{"compound": "RbPdH3", "space_group": "I4/mcm", "method": "r2SCAN meta-GGA", "volume [Å³ per atom]": 14.3}
{"compound": "KPtSbO4", "space_group": "Pnma", "system": "temperature: 300", "method": "Boltzmann equation in PET-MAD, on a structure that the potential relaxed and DFT didn't", "share of the lattice thermal conductivity that is tunnelling between modes at 300 K by the Boltzmann equation in a learned potential [%]": 6, "share of the heat-carrying phonons' scattering that is by four-phonon collisions at 300 K by the Boltzmann equation in a learned potential [%]": 12, "free path beyond which half of the heat is carried at 300 K by the Boltzmann equation in a learned potential [nm]": 12.8}
{"compound": "Y2CuSi3", "space_group": "Imm2", "method": "DFT (PBEsol)", "formation energy [eV per atom]": -0.80}
{"compound": "Tl3GaF6", "space_group": "R-3", "method": "DFT (PBE)", "calculated least direct gap [eV]": 4.19}
{"compound": "Cu3TaSe4", "space_group": "P-43m", "system": "on the lattice of Cu3VSe4", "method": "DFT (PBEsol)", "lowest optical phonon at the zone centre (negative if imaginary) [cm⁻¹]": 75.61, "mean electronic relative permittivity": 7.901, "long-wavelength refractive index (mean over directions)": 2.811, "birefringence (extraordinary less ordinary index)": 0.000}
{"compound": "Mg2AlSi3", "space_group": "P4/mmm", "system": "wavelength: 310, thickness: 10", "method": "r2SCAN meta-GGA", "least plasma energy over polarisations [eV]": 6.64, "reflectance at 310 nm [%]": 83, "plasmonic quality −ε1/ε2 at 310 nm": 1.83, "lightness L*": 85, "redness a*": 4, "yellowness b*": -6}
{"compound": "TbTa2SbO8", "space_group": "C2", "method": "r2SCAN meta-GGA", "volume [Å³ per atom]": 12.6}
{"compound": "TaSbS2", "space_group": "P-6m2", "method": "r²SCAN+SOC", "volume [Å³ per atom]": 20.9}
{"compound": "RhIr2B3", "space_group": "P63/mmc", "method": "r2SCAN meta-GGA", "density [g/cm³]": 13.92, "energy above competing phases [meV/atom]": 19, "cohesive energy [eV/atom]": 6.68, "states at Fermi level [per eV per atom]": 0.13}
{"compound": "Ag2InS2I", "space_group": "Pnma", "method": "r²SCAN+rVV10", "magnetic moment [μB per atom]": 0.00}
{"compound": "ordered Ge0.5Sn0.5Hf2N4", "space_group": "Pm", "method": "HSE06 hybrid DFT", "calculated band gap [eV]": 2.30}
{"compound": "Ba2InUO6", "space_group": "Fm-3m", "method": "r²SCAN+U", "formation energy [eV per atom]": -3.10}